We ran PBEsol on Ga2 S1 Se1 Te1 [Cc] and found that its cell volume is 531.6 Å³ and its number of formula units Z is 4. When Cl1 Cs1 I1 K1 [P4/mmm] is calculated with PBE, the cell volume is 194.3 Å³, the number of atoms in the cell is 4 and the volume per atom is 48.57 Å³. When CsCl-type CsBr [Pm-3m] is calculated with PBE, the cell volume is 86.02 Å³ and the number of formula units Z is 1. When Ba3 Mn2 O8 [R-3m] is calculated with r2SCAN, the cell volume (hexagonal axes, Z = 3) is 606.5 Å³ and the volume per atom is 15.55 Å³. We ran PBEsol on Au5Ag [P4/mmm] and found that its cell volume (6 atoms) is 101.6 Å³. When As1 Cd4 I1 Se2 [I-42m] is calculated with r2SCAN+rVV10, the cell volume (16 atoms) is 488.6 Å³. We ran TM on C1 Si3 [P-3m1] and found that its cell volume (Z = 2) is 114.0 Å³ and its volume per atom is 14.25 Å³. We ran LDA on Al1 As1 Ga2 Sb4 [P-4m2] and found that its cell volume is 235.3 Å³, its number of formula units Z is 1 and its volume per atom is 29.41 Å³.